Calculated properties

At the r2SCAN+U level, CoLa₂Ba₂Te₂O₁₂ (space group R3̄, no. 148) (600 K) shows a 50% thermal conductivity accumulation frequency at 100 nm grain size of 52 cm-1 and a 90% thermal conductivity accumulation frequency at 100 nm grain size of 204 cm-1.
According to HSE06 hybrid DFT, a (001)-oriented NbSi surface (space group P2₁3, no. 198) (10.0-Å-thick slab) (remark: doubtful: it includes the strain energy of another functional's geometry) has a specific surface energy of 2.13 J m⁻².
According to HSE06 hybrid DFT, Hf3Ru (space group Pm-3n) has a calculated band gap of 0.00 eV.
According to r2SCAN+U, W₄MgO₁₂ (space group P1, no. 1) has a net spin moment μS from a spin-orbit calculation of 0.73 μB per formula unit.